Simulation summary

Crystal, Symmetry, Functional, Remark, Formation energy [eV per atom]
orthorhombic N4NbV2Zr, "Pmm2, orthorhombic", DFT (r2SCAN), -, -1.34
monoclinic Cs2F4OSTe, "Cm, monoclinic", WC, doubtful: it includes the strain energy of another functional's geometry, -1.90
monoclinic Ga4HfMo2Ti5, "C2/m, monoclinic", DFT (r2SCAN), -, -0.46
C12H12Br2Cl2AuN2, P-1, r2SCAN+D4, doubtful: it includes the strain energy of another functional's geometry, -0.13
cubic Cu3V, "Pm-3m, cubic", hybrid DFT (HSE06), doubtful: it includes the strain energy of another functional's geometry, 0.07
In4NSb3, P3m1, r2SCAN+SOC, doubtful: it includes the strain energy of another functional's geometry, 0.09
rhombohedral Ca2O6SrTe, "R-3, rhombohedral", DFT (PBEsol), -, -2.40
triclinic C2H18N8O8P2, "P-1, triclinic", r2SCAN+rVV10, -, -0.83
Zr2GeSi2, C2/c, PET-OMat-S (machine-learned potential), -, -0.58
tetragonal C4TaZr4, "I4/m, tetragonal", OFR2, doubtful: it includes the strain energy of another functional's geometry, -0.90
Ag2BeSnS4, I-42m, DFT (r2SCAN), -, -0.51
Nb5VC3, P31m, DFT (r2SCAN), -, -0.54